DFT results

Pd2Th (space group I4/mmm) by r²SCAN -> unit cell volume 251.3 Å³, number of atoms in the cell 12
hafnium silicate (HfSiO4) (space group I41/amd) by revTPSS -> unit-cell volume (24 atoms) 260.0 Å³
VCsOBr4 (space group C2) by WC -> conventional cell volume 438.0 Å³, number of formula units Z 2
AlNi6Pd (space group P4/mmm) by GGA-PBEsol -> unit cell volume (8 atoms) 89.66 Å³, volume per atom 11.21 Å³
Pt5ZrSc2Pa2 (space group Cmcm) by r²SCAN -> unit cell volume (Z = 4) 810.4 Å³
WScB3 (space group Cmcm) by r²SCAN -> cell volume (20 atoms) 198.4 Å³, volume per atom 9.920 Å³
VRb3O8 (space group I-42m) by PET-OMAD-S (machine-learned potential) -> unit cell volume (Z = 2) 377.2 Å³
alpha-PbO2-type tin dioxide by GGA-PBEsol -> conventional cell volume (12 atoms) 143.6 Å³
hexagonal titanium diboride by GGA-PBE -> conventional cell volume (3 atoms) 25.70 Å³, volume per atom 8.568 Å³
SiAsH (space group P3m1) by rev-vdW-DF2 -> unit-cell volume (3 atoms) 58.62 Å³
MgSc3O (space group Pm-3m) by HSE -> cell volume V 89.65 Å³, number of formula units Z 1
tungsten mononitride (WN) (space group Pnma) by HSE -> conventional cell volume 80.07 Å³, number of formula units Z 4
Al3NiIr2Ti3 (space group P-62m) by LDA -> conventional cell volume (9 atoms) 127.6 Å³, volume per atom 14.18 Å³
BiThO3F (space group P4/nmm) by r²SCAN -> volume of the conventional unit cell 177.5 Å³, number of formula units Z 2
ScNa3F2Cl4 (space group I4/mmm) by PET-MAD-S 1.6 (machine-learned potential) -> unit cell volume 592.9 Å³, number of formula units Z 2, volume per atom 29.65 Å³
ReAg3O4Te (space group P212121) by r²SCAN -> cell volume (36 atoms) 811.1 Å³
TiNiYS5 (space group P1) by r2SCAN+rVV10 -> unit cell volume 1567 Å³, number of formula units Z 10
WTiO5 (space group Pmm2) by PET-OMat-S (machine-learned potential) -> volume of the conventional unit cell (14 atoms) 190.3 Å³
β-Fe2O5P (space group I41/amd) by r²SCAN -> volume of the unit cell 357.4 Å³, number of atoms in the cell 32
GeSi7 (space group P-43m) by Tersoff (force field) -> volume of the conventional unit cell 162.7 Å³, number of formula units Z 1, volume per atom 20.34 Å³
RbKF6 (space group C2/m) by r²SCAN -> unit cell volume (16 atoms) 314.1 Å³
Sn2Ge3Pb3 (space group Pm) by GGA-PBE -> unit-cell volume 273.8 Å³, number of atoms in the cell 8, volume per atom 34.22 Å³
pyrite platinum pernitride by r²SCAN -> cell volume 112.0 Å³, number of formula units Z 4
Nb6CN2 (space group P-3m1) by r²SCAN -> unit cell volume 124.3 Å³, number of atoms in the cell 9
Cs2PdP2 (space group Cmcm) by r2SCAN+rVV10 -> unit cell volume 622.6 Å³, number of atoms in the cell 20
NbTaO5 (space group C2/m) by SevenNet-l3i5 (machine-learned potential) -> unit cell volume (28 atoms) 400.1 Å³, volume per atom 14.29 Å³
Ni24Mn3Si5 (space group Pm-3m) by r²SCAN -> conventional cell volume 342.1 Å³, number of atoms in the cell 32
Pb2Zr4C3 (space group R-3m) by r²SCAN -> volume of the unit cell (hexagonal axes) 475.5 Å³, number of atoms in the cell 27, volume per atom 17.61 Å³
ZrSiC2 (space group P3m1) by PET-OMat-S (machine-learned potential) -> volume of the unit cell (8 atoms) 107.8 Å³
LiAg2SbO4 (space group P2/m) by HSE -> conventional cell volume 104.2 Å³, number of atoms in the cell 8
Hg3CdI8 (space group Pmm2) by LDA -> unit cell volume 455.7 Å³, number of formula units Z 1
InNi4La2Si3 (space group P-4m2) by CHGNet 0.3.0 (machine-learned potential) -> conventional cell volume (Z = 1) 172.4 Å³, volume per atom 17.24 Å³